Simulation summary

The (11-20) surface of CoCu3Al6 (space group P3m1) (4.1 Å film) was studied in HSE06 hybrid DFT (remark: doubtful: it includes the strain energy of another functional's geometry), where its surface energy equals 1.43 J/m2.

Within GGA-PBEsol, cubic In2Ge2O7 is found to have a mean electronic relative permittivity of 4.845, a long-wavelength refractive index (mean over directions) of 2.201 and a birefringence (extraordinary less ordinary index) of 0.000.

orthorhombic Ca2Pt2Si3 (space group Cmcm) was studied in r2SCAN meta-GGA, where its interband ε2 (3 eV) equals 13 and its interband ε2 (5 eV) equals 7.5.

Within r2SCAN meta-GGA, cubic LaYbZn2 (space group Fm-3m) is found to have a wavelength (dip in reflectance) of 670 nm and a reflectance (dip in reflectance) of 53 %.

Within r2SCAN meta-GGA, orthorhombic RuCu6Pd2 (space group Immm) is found to have a volume of 12.6 Å³/atom.

Hole-type charge carriers in rhombohedral K2LiAlH6 (space group R-3m) was studied in r²SCAN + spin-orbit coupling, where its highest power factor over relaxation time (300 K) equals 14 ×10¹⁰ W/(m K² s), its highest power factor over relaxation time (600 K) equals 37 ×10¹⁰ W/(m K² s) and its highest power factor over relaxation time (900 K) equals 54 ×10¹⁰ W/(m K² s).

An isolated sheet of monoclinic Ti2TeSe6 (space group C2/m) (number of layers: 1) was studied in rVV10, where its surface electron affinity equals 5.32 eV.

Within r2SCAN meta-GGA, tetragonal U2OsC2 (space group I4/mmm) is found to have a formation energy of -0.29 eV/atom.